First-principles data

We ran DFT (r2SCAN) on Sc3Ni3Zn8 [Immm, no. 71] and found that its energy above hull (E_hull) is 52 meV atom⁻¹, its cohesive energy Ec is 3.03 eV per atom, its Fermi-level density of states is 0.53 per eV per atom, its bare linear specific-heat coefficient γb is 17.5 mJ/(mol K²) and its crystallographic density Dx is 6.55 g/cm^3.

We ran DFT (r2SCAN) on FePt5P [P4/mmm, no. 123] and found that its energy above hull (E_hull) is 0.0 meV atom⁻¹, its cohesive energy Ec is 5.61 eV per atom, its Fermi-level density of states is 0.27 per eV per atom, its bare linear specific-heat coefficient γb is 4.48 mJ/(mol K²), its crystallographic density Dx is 16.86 g/cm^3 and its formation energy with SOC is -0.370 eV per atom.

We ran DFT (r2SCAN) on Y4Fe2In5 [P2/m, no. 10] and found that its energy above hull (E_hull) is 157 meV atom⁻¹, its cohesive energy Ec is 3.79 eV per atom, its Fermi-level density of states is 0.67 per eV per atom, its bare linear specific-heat coefficient γb is 17.5 mJ/(mol K²) and its crystallographic density Dx is 6.54 g/cm^3.

We ran DFT (r2SCAN) on Ag2Au4Zn9 [P-3m1, no. 164] and found that its energy above hull (E_hull) is 53 meV atom⁻¹, its cohesive energy Ec is 2.30 eV per atom, its Fermi-level density of states is 0.18 per eV per atom, its bare linear specific-heat coefficient γb is 6.1 mJ/(mol K²), its crystallographic density Dx is 11.23 g/cm^3 and its formation energy with SOC is -0.129 eV per atom.